Simulation summary

DyRhSb (space group Pnma, No. 62) was studied in r2SCAN, where its volume of the unit cell (12 atoms) equals 252.6 Å³.